DFT results

Within PET-MAD-S 1.6 (machine-learned potential), NaMgAs [R-3m] is found to have a cell volume (hexagonal axes, Z = 6) of 417.3 Å³.

Within r2SCAN+rVV10, RbAlSi [No. 194] is found to have a cell volume of 179.9 Å³ and a number of atoms in the cell of 6.

Within PET-OMat-S (machine-learned potential), NbTaCSi [No. 160] is found to have a cell volume (hexagonal axes, 12 atoms) of 171.2 Å³ and a volume per atom of 14.27 Å³.

KZrPO5 [C2/c] was studied in DFT (PBEsol), where its cell volume equals 437.6 Å³ and its number of atoms in the cell equals 32.

Within DFT (r2SCAN), Zr2CuSi2 [No. 12] is found to have a cell volume (20 atoms) of 326.8 Å³.

Mg3Hf2TiIr3Al3 [No. 44] was studied in DFT (PBEsol), where its cell volume equals 377.2 Å³ and its number of atoms in the cell equals 24.

Within hybrid DFT (HSE06), Hg4SnS4Te [No. 160] is found to have a cell volume (hexagonal axes) of 684.2 Å³ and a number of formula units Z of 3.

Within r2SCAN+rVV10, NbRu4Mo [No. 187] is found to have a cell volume of 87.58 Å³, a number of formula units Z of 1 and a volume per atom of 14.60 Å³.